Calculated properties

[r²SCAN+U] MgMn₆Nb₄O₁₈ (No. 143): unit cell volume = 341.9 Å³, number of atoms in the cell = 29
[r²SCAN+U] FeIn(BO₃)₂ (No. 148): volume of the unit cell (hexagonal axes) = 292.2 Å³, number of atoms in the cell = 30
[DFT-r2SCAN] Y₂Mn₅Co₁₂ (No. 160): unit cell volume (hexagonal axes) = 770.6 Å³, number of formula units Z = 3
[PET-OMat-S (machine-learned potential)] B₂NP (No. 115): cell volume = 35.08 Å³, number of atoms in the cell = 4, volume per atom = 8.770 Å³
[SCAN+rVV10] KGeAs (No. 156): unit-cell volume (Z = 1) = 80.25 Å³
[r²SCAN+rVV10] cubic BaCl2 (Fm-3m): volume of the unit cell (Z = 4) = 387.4 Å³, volume per atom = 32.28 Å³
[DFT-PBE] In₂AsN (No. 115): volume of the conventional unit cell (4 atoms) = 88.43 Å³
[DFT-HSE06] LuCu5S4 (P21/m): unit cell volume (20 atoms) = 345.8 Å³
[EAM (force field)] Fe₂Co₈Ni₅Pd (No. 8): cell volume = 364.6 Å³, number of formula units Z = 2
[r²SCAN+rVV10] BeP2O6 (P43212): unit cell volume = 414.7 Å³, number of formula units Z = 4
[DFT (LDA)] Sc₃Ag₄Al₄ (No. 71): unit cell volume (Z = 2) = 381.5 Å³, volume per atom = 17.34 Å³
[DFT-r2SCAN] Ni3MnS4 (P-43m): unit-cell volume = 135.3 Å³, number of formula units Z = 1
[RPBE] hcp ruthenium (No. 194): unit cell volume (2 atoms) = 27.87 Å³
[r²SCAN+rVV10] Ca2BN (C2/m): unit cell volume (16 atoms) = 313.4 Å³, volume per atom = 19.59 Å³
[DFT-r2SCAN] Gd2MgTiO6 (P21/c): volume of the unit cell = 230.6 Å³, number of formula units Z = 2, volume per atom = 11.53 Å³
[DFT (LDA)] ordered Hf₀.₅Ti₀.₅TaSi₂ (No. 25): cell volume V = 124.4 Å³, number of atoms in the cell = 8
[DFT-r2SCAN] Zn3In (I4/mmm): unit cell volume (8 atoms) = 137.5 Å³
[HISS] Nb₃Ru₂Mo₂ (No. 166): cell volume (hexagonal axes) = 327.3 Å³, number of atoms in the cell = 21
[AM05] TiSn₃O₈ (No. 21): unit-cell volume = 328.1 Å³, number of formula units Z = 2
[DFT-r2SCAN] MgZrTa₂N₄ (No. 164): volume of the unit cell = 86.24 Å³, number of atoms in the cell = 8, volume per atom = 10.78 Å³
[DFT-r2SCAN] SrCaEr₆Ir₁₄Si₁₄ (No. 99): cell volume V = 614.2 Å³, number of formula units Z = 1, volume per atom = 17.06 Å³
[DFT-HSE06] CuIn₃N₂S₂ (No. 115): volume of the unit cell = 145.7 Å³, number of atoms in the cell = 8
[DFT-PBE] ScBN2 (R3m): volume of the conventional unit cell (hexagonal axes) = 121.5 Å³, number of atoms in the cell = 12
[MACE-MPA-0 (machine-learned potential)] CrNiAs (P-62m): unit cell volume = 121.1 Å³, number of formula units Z = 3
[DFT-r2SCAN] NiSiP (No. 198): volume of the unit cell = 167.5 Å³, number of atoms in the cell = 12
[DFT-r2SCAN] Ca2TaTe4 (P-1): unit cell volume (77 atoms) = 2409 Å³
[MACE-MPA-0 (machine-learned potential)] Hg3ZnSe4 (R3m): unit cell volume (hexagonal axes) = 698.5 Å³, number of atoms in the cell = 24, volume per atom = 29.10 Å³
[DFT-r2SCAN] La3Zn4I (R-3m): volume of the conventional unit cell (hexagonal axes, 24 atoms) = 638.4 Å³, volume per atom = 26.60 Å³
[DFT-r2SCAN] LiV₆O₇ (No. 12): conventional cell volume (Z = 2) = 264.9 Å³, volume per atom = 9.460 Å³
[LAK] CaRu₂BGe₂ (No. 123): cell volume = 97.71 Å³, number of atoms in the cell = 6
[r²SCAN+rVV10] In₃GaSb₄ (No. 215): volume of the conventional unit cell = 264.3 Å³, number of formula units Z = 1
[r²SCAN+rVV10] zirconium nitride (No. 166): cell volume V (hexagonal axes) = 360.0 Å³, number of atoms in the cell = 30